Cs2BaPu3O12 in P-1 was studied in r²SCAN shifted to the HSE06 gap, where its static index of refraction (electronic only) equals 2.09, its electronic contribution to the dielectric constant equals 4.36, its optical constant n at 589 nm equals 2.20, its optical anisotropy Δn in the long-wavelength limit equals 0.087, its birefringence Δn at 589 nm equals 0.179 and its absorption threshold for vertical transitions at α = 1 μm⁻¹ equals 2.74 eV.

Within r²SCAN+rVV10 shifted to the HSE06 gap, C2HAgN4O2 in P21/c is found to have a static index of refraction (electronic only) of 1.97, an electronic contribution to the dielectric constant of 3.87, an optical constant n at 589 nm of 2.07, an optical anisotropy Δn in the long-wavelength limit of 0.418, a birefringence Δn at 589 nm of 0.486 and an Abbe number of 9.4.

Within r²SCAN+rVV10 shifted to the HSE06 gap, C20H10F2N2O2 in P-1 is found to have a static index of refraction (electronic only) of 1.83, an electronic contribution to the dielectric constant of 3.37, an optical constant n at 589 nm of 1.90, an optical anisotropy Δn in the long-wavelength limit of 0.520, a birefringence Δn at 589 nm of 0.603 and an Abbe number of 16.

C4H18Ca2Cl4O8 in P21/c was studied in r²SCAN+rVV10 shifted to the HSE06 gap, where its static index of refraction (electronic only) equals 1.59, its electronic contribution to the dielectric constant equals 2.52, its optical constant n at 589 nm equals 1.60, its optical anisotropy Δn in the long-wavelength limit equals 0.042, its birefringence Δn at 589 nm equals 0.043 and its Abbe number equals 62.

Within r²SCAN shifted to the HSE06 gap, Rb2BaZn2O4 in C2/m is found to have a static index of refraction (electronic only) of 1.80, an electronic contribution to the dielectric constant of 3.23, an optical constant n at 589 nm of 1.84, an optical anisotropy Δn in the long-wavelength limit of 0.080, a birefringence Δn at 589 nm of 0.087 and an Abbe number of 25.

InAt in Cmcm was studied in r²SCAN shifted to the HSE06 gap + SOC, where its static index of refraction (electronic only) equals 3.63, its electronic contribution to the dielectric constant equals 13.2, its optical constant n at 589 nm equals 4.50, its optical anisotropy Δn in the long-wavelength limit equals 0.255, its birefringence Δn at 589 nm equals 0.341 and its absorption threshold for vertical transitions at α = 1 μm⁻¹ equals 0.80 eV.

Sr2PaScSb4 in P2/m was studied in r²SCAN+rVV10 shifted to the HSE06 gap, where its static index of refraction (electronic only) equals 4.00, its electronic contribution to the dielectric constant equals 16.0, its optical constant n at 589 nm equals 3.33, its optical anisotropy Δn in the long-wavelength limit equals 0.495, its birefringence Δn at 589 nm equals 0.291 and its absorption threshold for vertical transitions at α = 1 μm⁻¹ equals 0.84 eV.

Within r²SCAN shifted to the HSE06 gap, InNdBaO4 in P2_1/c is found to have a static index of refraction (electronic only) of 1.99, an electronic contribution to the dielectric constant of 3.96, an optical constant n at 589 nm of 2.03, an optical anisotropy Δn in the long-wavelength limit of 0.023, a birefringence Δn at 589 nm of 0.025 and an Abbe number of 34.

BiRbCsF6 in P-31c was studied in r²SCAN shifted to the HSE06 gap, where its static index of refraction (electronic only) equals 1.48, its electronic contribution to the dielectric constant equals 2.20, its optical constant n at 589 nm equals 1.50 and its optical anisotropy Δn in the long-wavelength limit equals 0.019.

C17H14O4 in P-1 was studied in r²SCAN+rVV10 shifted to the HSE06 gap, where its static index of refraction (electronic only) equals 1.96, its electronic contribution to the dielectric constant equals 3.83, its optical constant n at 589 nm equals 2.16, its optical anisotropy Δn in the long-wavelength limit equals 0.752, its birefringence Δn at 589 nm equals 1.122 and its absorption threshold for vertical transitions at α = 1 μm⁻¹ equals 2.67 eV.

TlOsHCl6 in Cm was studied in r²SCAN+rVV10 shifted to the HSE06 gap, where its static index of refraction (electronic only) equals 2.06, its electronic contribution to the dielectric constant equals 4.25, its optical constant n at 589 nm equals 2.16, its optical anisotropy Δn in the long-wavelength limit equals 0.153, its birefringence Δn at 589 nm equals 0.326 and its absorption threshold for vertical transitions at α = 1 μm⁻¹ equals 1.65 eV.

RbNa7Co2O6 in C2/m was studied in r²SCAN shifted to the HSE06 gap, where its static index of refraction (electronic only) equals 1.74, its electronic contribution to the dielectric constant equals 3.04, its optical constant n at 589 nm equals 1.81, its optical anisotropy Δn in the long-wavelength limit equals 0.025, its birefringence Δn at 589 nm equals 0.024 and its absorption threshold for vertical transitions at α = 1 μm⁻¹ equals 3.06 eV.

Within r²SCAN shifted to the HSE06 gap + SOC, TlNaSiF6 in P312 is found to have a static index of refraction (electronic only) of 1.47, an electronic contribution to the dielectric constant of 2.16, an optical constant n at 589 nm of 1.48, an optical anisotropy Δn in the long-wavelength limit of 0.001, a birefringence Δn at 589 nm of 0.000 and an Abbe number of 46.

TcLi2O3 in C2/c was studied in r²SCAN shifted to the HSE06 gap, where its static index of refraction (electronic only) equals 2.34, its electronic contribution to the dielectric constant equals 5.50, its optical constant n at 589 nm equals 2.48, its optical anisotropy Δn in the long-wavelength limit equals 0.523, its birefringence Δn at 589 nm equals 0.681 and its Abbe number equals 12.

Within r²SCAN+rVV10 shifted to the HSE06 gap, AgBrF5 in P-1 is found to have a static index of refraction (electronic only) of 2.07, an electronic contribution to the dielectric constant of 4.29, an optical constant n at 589 nm of 2.50, an optical anisotropy Δn in the long-wavelength limit of 0.848, a birefringence Δn at 589 nm of 1.651 and an absorption threshold for vertical transitions at α = 1 μm⁻¹ of 2.54 eV.

Within r²SCAN shifted to the HSE06 gap, melilite-type Be2Y2GeO7 is found to have a static index of refraction (electronic only) of 1.83, an electronic contribution to the dielectric constant of 3.34, an optical constant n at 589 nm of 1.85, an optical anisotropy Δn in the long-wavelength limit of 0.029, a birefringence Δn at 589 nm of 0.031 and an Abbe number of 57.

Within r²SCAN+rVV10 shifted to the HSE06 gap, GaInHgSe4 in I-4 is found to have a static index of refraction (electronic only) of 2.75, an electronic contribution to the dielectric constant of 7.58, an optical constant n at 589 nm of 3.09, an optical anisotropy Δn in the long-wavelength limit of 0.070, a birefringence Δn at 589 nm of 0.068 and an absorption threshold for vertical transitions at α = 1 μm⁻¹ of 1.72 eV.

Within r²SCAN shifted to the HSE06 gap, Rb2Zn(CO3)2 in C2/m is found to have a static index of refraction (electronic only) of 1.57, an electronic contribution to the dielectric constant of 2.47, an optical constant n at 589 nm of 1.58, an optical anisotropy Δn in the long-wavelength limit of 0.125, a birefringence Δn at 589 nm of 0.132 and an Abbe number of 61.

Within r²SCAN+rVV10 shifted to the HSE06 gap, AlZnLa3Se7 in P6_3 is found to have a static index of refraction (electronic only) of 2.65, an electronic contribution to the dielectric constant of 7.01, an optical constant n at 589 nm of 2.85, an optical anisotropy Δn in the long-wavelength limit of 0.114, a birefringence Δn at 589 nm of 0.140 and an Abbe number of 10.

Within r²SCAN+rVV10 shifted to the HSE06 gap, Cs4HI2Br in P2/m is found to have a static index of refraction (electronic only) of 1.67, an electronic contribution to the dielectric constant of 2.80, an optical constant n at 589 nm of 1.71, an optical anisotropy Δn in the long-wavelength limit of 0.009, a birefringence Δn at 589 nm of 0.010 and an Abbe number of 26.

Within r²SCAN+rVV10 shifted to the HSE06 gap, C26H36NiO4P2 in P-1 is found to have a static index of refraction (electronic only) of 1.73, an electronic contribution to the dielectric constant of 3.00, an optical constant n at 589 nm of 1.77, an optical anisotropy Δn in the long-wavelength limit of 0.220, a birefringence Δn at 589 nm of 0.251 and an Abbe number of 23.

Within r²SCAN shifted to the HSE06 gap, Hf2ON2 in P1 is found to have a static index of refraction (electronic only) of 2.47, an electronic contribution to the dielectric constant of 6.11, an optical constant n at 589 nm of 2.57, an optical anisotropy Δn in the long-wavelength limit of 0.020, a birefringence Δn at 589 nm of 0.025 and an Abbe number of 21.

YKSeS in R3m was studied in r²SCAN+rVV10 shifted to the HSE06 gap, where its static index of refraction (electronic only) equals 2.20, its electronic contribution to the dielectric constant equals 4.85, its optical constant n at 589 nm equals 2.32, its optical anisotropy Δn in the long-wavelength limit equals 0.102, its birefringence Δn at 589 nm equals 0.136 and its Abbe number equals 14.

Within r²SCAN+U shifted to the HSE06 gap, WCrZn2O6 in P2_1/c is found to have a static index of refraction (electronic only) of 2.48, an electronic contribution to the dielectric constant of 6.13, an optical constant n at 589 nm of 2.64, an optical anisotropy Δn in the long-wavelength limit of 0.156, a birefringence Δn at 589 nm of 0.327 and an absorption threshold for vertical transitions at α = 1 μm⁻¹ of 1.57 eV.

Al2Po3 in Imm2 was studied in r²SCAN+rVV10 shifted to the HSE06 gap, where its static index of refraction (electronic only) equals 3.10, its electronic contribution to the dielectric constant equals 9.61, its optical constant n at 589 nm equals 3.54, its optical anisotropy Δn in the long-wavelength limit equals 0.039, its birefringence Δn at 589 nm equals 0.486 and its absorption threshold for vertical transitions at α = 1 μm⁻¹ equals 1.18 eV.

Within r²SCAN+rVV10 shifted to the HSE06 gap, orthorhombic cesium calcium iodide in Pnma is found to have a static index of refraction (electronic only) of 1.85, an electronic contribution to the dielectric constant of 3.43, an optical constant n at 589 nm of 1.90, an optical anisotropy Δn in the long-wavelength limit of 0.006, a birefringence Δn at 589 nm of 0.006 and an Abbe number of 26.

Ca2SmTaO6 in Pc was studied in r²SCAN shifted to the HSE06 gap, where its static index of refraction (electronic only) equals 1.97, its electronic contribution to the dielectric constant equals 3.86, its optical constant n at 589 nm equals 2.00, its optical anisotropy Δn in the long-wavelength limit equals 0.042, its birefringence Δn at 589 nm equals 0.044 and its Abbe number equals 41.

Within r²SCAN shifted to the HSE06 gap + SOC, ZrZnBi2O6 in R3 is found to have a static index of refraction (electronic only) of 2.34, an electronic contribution to the dielectric constant of 5.46, an optical constant n at 589 nm of 2.44, an optical anisotropy Δn in the long-wavelength limit of 0.080, a birefringence Δn at 589 nm of 0.102 and an Abbe number of 17.

Within r²SCAN shifted to the HSE06 gap, TlRb4F5 in I4 is found to have a static index of refraction (electronic only) of 1.56, an electronic contribution to the dielectric constant of 2.44, an optical constant n at 589 nm of 1.58, an optical anisotropy Δn in the long-wavelength limit of 0.005, a birefringence Δn at 589 nm of 0.006 and an Abbe number of 41.

Within r²SCAN+U shifted to the HSE06 gap, CuCr2O4 in I41/amd is found to have a static index of refraction (electronic only) of 2.47, an electronic contribution to the dielectric constant of 6.10, an optical constant n at 589 nm of 2.97, an optical anisotropy Δn in the long-wavelength limit of 0.133, a birefringence Δn at 589 nm of 0.494 and an absorption threshold for vertical transitions at α = 1 μm⁻¹ of 2.29 eV.

Within r²SCAN+rVV10 shifted to the HSE06 gap, Ba4SiSb4 in P42/nmc is found to have a static index of refraction (electronic only) of 3.20, an electronic contribution to the dielectric constant of 10.3, an optical constant n at 589 nm of 3.48, an optical anisotropy Δn in the long-wavelength limit of 0.087, a birefringence Δn at 589 nm of 0.182 and an absorption threshold for vertical transitions at α = 1 μm⁻¹ of 1.02 eV.

Within r²SCAN shifted to the HSE06 gap + SOC, KBiS2O8 in R32 is found to have a static index of refraction (electronic only) of 1.76, an electronic contribution to the dielectric constant of 3.11, an optical constant n at 589 nm of 1.80, an optical anisotropy Δn in the long-wavelength limit of 0.043, a birefringence Δn at 589 nm of 0.047 and an Abbe number of 29.